Task: estimate the r2SCAN result for CdLa2N2 in I4/mmm.
Answer: cell volume 197.2 Å³, number of atoms in the cell 10 and volume per atom 19.72 Å³

Task: estimate the r2SCAN result for CaScSb in I4/mmm, #139.
Answer: cell volume (Z = 4) 331.9 Å³ and volume per atom 27.66 Å³

Q: What does PET-OMAD-S (machine-learned potential) give for Ga2Al2P3As in P3m1?
A: The cell volume is 167.2 Å³ and the number of formula units Z is 1.

Q: What does PBE give for CsIrSe2 in R3m, #160?
A: The cell volume (hexagonal axes) is 313.3 Å³ and the number of atoms in the cell is 12.

Task: estimate the r²SCAN+U+rVV10 result for MnZrCl4 in P3m1, #156.
Answer: cell volume (Z = 1) 131.2 Å³ and volume per atom 21.86 Å³

Task: estimate the SevenNet-0 (machine-learned potential) result for La2MoN2O2 in P-6m2, #187 (remark: doubtful: it relaxed to a cell whose proportions differ from the given one's by over 8%).
Answer: cell volume 116.1 Å³ and number of formula units Z 1

Task: estimate the MACE-MPA-0 (machine-learned potential) result for Bi2RuFeO6 in R3, #146.
Answer: cell volume (hexagonal axes, 30 atoms) 389.9 Å³

Q: What does r2SCAN give for Zn3WO5 in Cmc21?
A: The cell volume (108 atoms) is 1283 Å³ and the volume per atom is 11.88 Å³.

Task: estimate the r2SCAN result for Cs2SnBr2Cl4 in I4/mmm, #139.
Answer: cell volume (18 atoms) 602.6 Å³

Task: estimate the HSE06 result for CaPdP in P6_3/mmc, #194.
Answer: cell volume 119.9 Å³ and number of formula units Z 2

Task: estimate the r²SCANh result for SnMoSiO7 in P1, #1.
Answer: cell volume (Z = 1) 124.1 Å³

Task: estimate the PBEsol result for BaGa2Po4 in I422, #97.
Answer: cell volume 501.7 Å³ and number of formula units Z 2

Q: What does MACE-MPA-0+D3(BJ) (machine-learned potential) give for GeO2 in P6_322, #182?
A: The cell volume (Z = 4) is 214.3 Å³.

Q: What does r²SCAN+rVV10 give for Ca4HfN4 in P-1, #2?
A: The cell volume (18 atoms) is 299.2 Å³ and the volume per atom is 16.62 Å³.

Task: estimate the r²SCAN+rVV10 result for ordered SnS0.5Se0.25Te0.25 in Pm, #6.
Answer: cell volume 220.1 Å³ and number of atoms in the cell 8

Q: What does r²SCAN+D3(BJ)-ATM give for Na2YAgI5Br in P1, #1?
A: The cell volume is 366.9 Å³ and the number of formula units Z is 1.

Task: estimate the r²SCAN+rVV10 result for K5P3O10 in C2/c, #15.
Answer: cell volume 1198 Å³ and number of formula units Z 4

Q: What does rVV10 give for AuF2 in Cmce, #64?
A: The cell volume (12 atoms) is 189.0 Å³ and the volume per atom is 15.75 Å³.

Q: What does r2SCAN give for NaCl-type HgS?
A: The cell volume is 168.2 Å³ and the number of atoms in the cell is 8.

Q: What does PBEsol give for LiFeSb in P4/nmm?
A: The cell volume (Z = 2) is 99.40 Å³ and the volume per atom is 16.57 Å³.

Task: estimate the r2SCAN result for Cs2Sn2O3 in R-3m, #166.
Answer: cell volume (hexagonal axes) 551.2 Å³ and number of formula units Z 3

Task: estimate the rVV10 result for CTe2 in Pbcn, #60.
Answer: cell volume (Z = 4) 404.0 Å³

Task: estimate the r²SCAN+U result for Ag2FeF6 in C2/m, #12.
Answer: cell volume 245.5 Å³ and number of atoms in the cell 18

Task: estimate the PBE+SOC result for Sn2GeC in P3m1, #156.
Answer: cell volume 186.9 Å³ and number of formula units Z 2